How well do first-principles methods describe cubic CoSe2 (Pa-3)?

Density. Calculations give 7.51 g/cm³ with vdW-DF-cx, 7.18 g/cm³ with r²SCAN+rVV10, 7.44 g/cm³ with revTPSS, 7.19 g/cm³ with PBE, 7.07 g/cm³ with r2SCAN and 7.648 g/cm³ with PBEsol. Experiment gives 7.1618 g/cm³ (300 K).

Heat capacity at 300 K. Calculations give 72.33 J/(K mol CoSe2) with PBEsol, 72 J/(K mol CoSe2) with r2SCAN and 71.1 J/(K mol CoSe2) with PET-OMAD-S (machine-learned potential). Experiment gives 75.6 J/(mol K) (heat capacity, 298 K, slightly extrapolated from data up to 282 K, read from graph).